| formula | space group | case | functional | remark | result |
|---|---|---|---|---|---|
| Ba2MnS3 (barium manganese sulfide) | No. 62 | - | r²SCAN+rVV10 | - | net magnetic moment 0.00 μB per atom |
| In0.375Ga0.625As/Al0.125Ga0.875As on GaP0.5625Sb0.4375(110) | - | - | HSE06 + spin-orbit coupling | - | electron barrier from the first layer into the second 0.220 eV; hole barrier from the first layer into the second 0.151 eV; theoretical first layer's gap 0.827 eV; theoretical second layer's gap 1.198 eV |
| KCu2VSe4 (potassium copper vanadium selenide) | No. 40 | - | r²SCAN shifted to the HSE06 gap | - | theoretical onset above band gap 0.12 eV; onset of direct absorption at 10 per μm 2.23 eV; direct absorption at 589 nm 6.0 per μm; efficiency of an ideal solar cell 0.5 μm thick by direct absorption 23.8 % |
| Ga3Al3P4As2 | No. 156 | - | DFT-PBEsol | - | lowest optical phonon at the zone centre (negative if imaginary) 47.65 cm⁻¹; mean lattice thermal conductivity at 300 K 36.17 W/(m K); lattice thermal conductivity across the c axis at 300 K 42.10 W/(m K); mean lattice thermal conductivity at 300 K with a single isotope of each element 36.90 W/(m K) |
| PbSn0.5Ti0.5O3/BaHf0.75Sn0.25O3 heterostructure, pseudomorphic on Sr0.5Pb0.5ZrO3(001) | - | - | a dielectric-dependent hybrid + spin-orbit coupling | - | hole barrier from the first layer into the second 1.069 eV; theoretical first layer's gap 2.917 eV; theoretical second layer's gap 6.054 eV |
| GaAs (gallium arsenide) | - | arsenic-site oxygen adjacent to arsenic-site oxygen (O_As–O_As) | DFT-HSE06 | the host may rearrange around O_As–O_As(0); the host may rearrange around O_As(-1) | binding energy (positive if they attract) (O_As(-1) + O_As(+1) → O_As–O_As(0)) 1.49 eV |
| Y2As | Pnma | - | r²SCAN+rVV10 | - | field gradient Vzz (As) 5.13 ×10²¹ V/m²; field gradient's asymmetry (As) 0.65; quadrupole coupling size (As) 38.6 MHz; highest NQR line (As) 20.6 MHz |
| ordered BaGe0.5Si0.5P2 | No. 1 | - | DFT-r2SCAN | - | theoretical band gap 0.58 eV |
| MgNi2AuN (magnesium nickel gold nitride) | No. 123 | - | DFT-r2SCAN | - | lowest optical phonon at the zone centre (negative if imaginary) 107.1 cm⁻¹; resistivity from phonons at 300 K (in the basal plane) 33.88 μΩ cm; resistivity from phonons at 300 K (along c) 28.84 μΩ cm; electron-phonon coupling constant λ 0.409; electrons' mean free path at 300 K 4.278 nm |
| KIn(CO3)2 | No. 148 | - | DFT-r2SCAN | - | vibrational free energy (50 K) 100 meV/atom; vibrational free energy (100 K) 98 meV/atom; vibrational free energy (200 K) 88 meV/atom; vibrational free energy (298 K) 72 meV/atom; vibrational free energy (600 K) -9 meV/atom; vibrational free energy (1000 K) -166 meV/atom |
| Rb2CuCrS4 (rubidium copper chromium sulfide) | No. 70 | - | r²SCAN+rVV10 | - | mean Bader charge (Rb) 0.83 e; mean Bader charge (Cu) 0.55 e; mean Bader charge (Cr) 1.32 e; mean Bader charge (S) -0.88 e |
| Al5C3N | No. 186 | neutral aluminum-site vacancy (V_Al), Wyckoff position 2b at (1/3, 2/3, 0.3), in the Al-rich limit | DFT-r2SCAN | - | unrelaxed formation energy 6.35 eV |
| In2Al5Sb7 (indium aluminum antimonide) | No. 160 | - | r²SCAN+D4 | doubtful | mean electron effective mass 0.23 electron masses |
| RbCu2IBr2 | No. 11 | - | r²SCAN+rVV10 | - | volume 28.3 Å³ per atom |
| Hf2Ti3NbN6 (hafnium titanium niobium nitride) | No. 187 | - | DFT-PBEsol | without LO-TO splitting | highest zone-center phonon frequency 689 cm⁻¹ |
| SrH2 (strontium hydride) | No. 194 | p-type carriers | HSE06 + spin-orbit coupling | - | highest power factor over relaxation time (300 K) 4.9 ×10¹⁰ W/(m K² s); highest power factor over relaxation time (600 K) 12 ×10¹⁰ W/(m K² s); highest power factor over relaxation time (900 K) 20 ×10¹⁰ W/(m K² s) |
| AgLiCdSiS4 | No. 82 | - | DFT-HSE06 | - | formation energy -0.84 eV per atom |
| Rb2Co3S4 (rubidium cobalt sulfide) | No. 72 | - | DFT-r2SCAN | without LO-TO splitting | highest zone-center phonon frequency 339 cm⁻¹ |
| Y4AsP2Se | P2/m | - | DFT-PBEsol | - | density of states within about 0.2 eV of the Fermi level 0.209 states/eV per atom; shear modulus (Hill average) 59.98 GPa; Young's modulus (Hill average) 147.0 GPa; Poisson's ratio (Hill average) 0.225; longitudinal speed of sound in a polycrystal 5.686 km/s; transverse speed of sound in a polycrystal 3.387 km/s |
| NbOF3 | P212121 | - | DFT-r2SCAN | - | bulk over shear modulus 1.22; longitudinal sound speed 4.19 km/s; transverse sound speed 2.62 km/s; mean sound speed 2.88 km/s; Debye temperature 362 K; minimum lattice thermal conductivity 0.93 W/(m K) |
| alpha-AlF3 | No. 167 | aluminum-site titanium (Ti_Al) | r²SCAN with HSE06 band edges | - | transition level above valence band (+1/0) 5.33 eV; transition level below conduction band (+1/0) 5.18 eV; transition level above valence band (0/-1) 8.69 eV; transition level below conduction band (0/-1) 1.82 eV |
| AgCu2AsS4 | I-42m | interstitial S | r²SCAN with HSE06 band edges | - | unpaired electrons (charge +1) 1; unpaired electrons (charge 0) 0.00 |
| ScMg2Zn6 intermetallic | No. 191 | - | DFT-r2SCAN | - | electrons per atom (filled shells, Sc 3d) 2.3; band centre from the Fermi level (filled shells, Sc 3d) -1.86 eV; electrons per atom (filled shells, Zn 3d) 10; band centre from the Fermi level (filled shells, Zn 3d) -7.65 eV |
| TlSrMnBr5 | C2/c | - | r²SCAN+U+rVV10 | - | net magnetic moment 0.00 μB per atom |
| Cs2SnICl3 | No. 107 | - | r²SCAN+rVV10 | - | theoretical least direct gap 1.64 eV; theoretical band gap with spin-orbit coupling 1.47 eV |
| PbTaS2 (lead tantalum sulfide) | No. 194 | - | DFT-r2SCAN | - | resistivity times mean free path along worst axis 48.0 ×10⁻¹⁶ Ω m² |
| In2Te2S | No. 44 | - | DFT-HSE06 | - | theoretical least direct gap 1.82 eV; theoretical band gap with spin-orbit coupling 1.63 eV; theoretical least direct gap with spin-orbit coupling 1.63 eV |
| SrCo2Cl6 (strontium cobalt chloride) | No. 15 | - | r²SCAN+U+rVV10 | - | energy above hull 89 meV/atom; density 3.00 g/cm³ |
| Mg2Ni intermetallic | No. 140 | Mg 2p3/2 | DFT-HSE06 | - | binding energy from the Fermi level 49.04 eV |
| K2PbHgCl6 (potassium lead mercury chloride) | No. 146 | - | DFT-r2SCAN | - | hole mass (harmonic mean over directions) 0.763 m_e |
| ordered Mg0.25Zn0.75S0.5Te0.5 | No. 156 | - | DFT-HSE06 | - | theoretical widest gap near the Fermi level 1.053 eV; theoretical gap between filled and empty levels 1.053 eV |
| Ti3VCN | No. 44 | - | DFT (LDA) | - | density of states within about 0.2 eV of the Fermi level 0.530 states/eV per atom |